{"formula": "Ni", "sg": "Fm-3m", "xc": "r2SCAN meta-GGA", "conventional cell volume (4 atoms) [Å³]": 42.16}
{"formula": "TaNi6Cd", "sg": "P4/mmm", "xc": "BEEF-vdW", "cell volume [Å³]": 102.9, "number of atoms in the cell": 8, "volume per atom [Å³]": 12.87}
{"formula": "zinc-blende CTi", "xc": "SevenNet-0 (machine-learned potential)", "unit cell volume (8 atoms) [Å³]": 107.1}
{"formula": "TbCuP2 (terbium copper phosphide)", "sg": "I-4m2", "xc": "DFT (PBEsol)", "volume of the unit cell (Z = 2) [Å³]": 136.2, "volume per atom [Å³]": 17.03}
{"formula": "TaWOs6 intermetallic", "sg": "P6_3/mmc", "xc": "DFT (PBE)", "conventional cell volume (Z = 2) [Å³]": 238.9, "volume per atom [Å³]": 14.93}
{"formula": "MnFeCo3Ni3 intermetallic", "sg": "P4mm", "xc": "DFT (PBEsol)", "unit cell volume [Å³]": 84.86, "number of atoms in the cell": 8}
{"formula": "bcc In", "xc": "DFT (PBE)", "unit-cell volume [Å³]": 55.58, "number of atoms in the cell": 2, "volume per atom [Å³]": 27.79}
{"formula": "Mn3Fe2Co3", "sg": "Pmm2", "xc": "SevenNet-l3i5 (machine-learned potential)", "unit cell volume [Å³]": 85.05, "number of formula units Z": 1, "volume per atom [Å³]": 10.63}